Computed values

Formula	Symmetry	Functional	Result
GaAlS$_3$	#161	r2SCAN+D4	cell volume (hexagonal axes) 525.0 Å³; number of formula units Z 6; volume per atom 17.50 Å³
Cs3Na2Cl3IBr	I-4m2	HSE06	unit cell volume 848.1 Å³; number of formula units Z 2; volume per atom 42.41 Å³
Zr3GaC	Cmcm	r2SCAN+D3(BJ)-ATM	unit cell volume (20 atoms) 353.2 Å³
BaCoSO	#11	HSE06	unit cell volume (8 atoms) 155.8 Å³
Zr$_3$Ge	#223	PBEsol	conventional cell volume 158.4 Å³; number of formula units Z 2
WMo$_3$	#123	EAM (force field)	unit cell volume 63.03 Å³; number of formula units Z 1
GaB2N2As	P3m1	PBEsol	unit cell volume 62.06 Å³; number of atoms in the cell 6; volume per atom 10.34 Å³
cubic antiperovskite MgNi$_3$C	-	HSE06+D3	cell volume (Z = 1) 51.90 Å³